According to DFT-r2SCAN, Sc2Fe2In (C2/m) has a unscreened plasma energy of free electrons of 2.22 eV, a least unscreened plasma energy over polarisations of 1.91 eV, a lowest plasmon of 13.43 eV, a sunlight absorbed by an opaque piece of 46 %, a daylight through a 10 nm film of 26 % and a width of hyperbolic range of 0.00 eV.
According to DFT-r2SCAN, TbRu2CP (Cmcm) has a unscreened plasma energy of free electrons of 3.27 eV, a least unscreened plasma energy over polarisations of 2.64 eV, a lowest plasmon of 19.83 eV, a sunlight absorbed by an opaque piece of 48 %, a daylight through a 10 nm film of 24 % and a width of hyperbolic range of 0.09 eV.
According to DFT-r2SCAN, Ca2MgIr3Si4 (P-4m2) has a unscreened plasma energy of free electrons of 4.32 eV, a least unscreened plasma energy over polarisations of 3.06 eV, a lowest plasmon of 17.74 eV, a plasmonic quality −ε1/ε2 at 633 nm of 0.95, a sunlight absorbed by an opaque piece of 35 % and a daylight through a 10 nm film of 41 %.
At the DFT-r2SCAN level, La8Al (I4/mmm) shows a unscreened plasma energy of free electrons of 3.38 eV, a least unscreened plasma energy over polarisations of 3.08 eV, a lowest plasmon of 9.71 eV, a plasmonic quality −ε1/ε2 at 633 nm of 0.73, a sunlight absorbed by an opaque piece of 26 % and a daylight through a 10 nm film of 19 %.
At the DFT-r2SCAN level, Tl3Pb4 (I4/mmm) shows a unscreened plasma energy of free electrons of 6.77 eV, a least unscreened plasma energy over polarisations of 6.04 eV, a lowest plasmon of 11.09 eV, a plasmonic quality −ε1/ε2 at 633 nm of 0.54, a sunlight absorbed by an opaque piece of 24 % and a daylight through a 10 nm film of 15 %.
According to DFT-r2SCAN, BaRhIrAs2 (I-4m2) has a unscreened plasma energy of free electrons of 4.07 eV, a lowest plasmon of 13.67 eV, a sunlight absorbed by an opaque piece of 54 %, a daylight through a 10 nm film of 36 %, a width of hyperbolic range of 0.00 eV and a mean interband ε2 from 800 to 2500 nm of 15.
At the DFT-r2SCAN level, MgGaAl3 (P2_1/m) shows a unscreened plasma energy of free electrons of 7.04 eV, a least unscreened plasma energy over polarisations of 5.96 eV, a lowest plasmon of 14.33 eV, a plasmonic quality −ε1/ε2 at 633 nm of 1.0, a sunlight absorbed by an opaque piece of 17 % and a daylight through a 10 nm film of 9 %.
At the DFT-r2SCAN level, Zr4CoBi (P2_1/m) shows a unscreened plasma energy of free electrons of 1.83 eV, a least unscreened plasma energy over polarisations of 1.50 eV, a lowest plasmon of 15.89 eV, a sunlight absorbed by an opaque piece of 46 %, a daylight through a 10 nm film of 21 % and a width of hyperbolic range of 0.00 eV.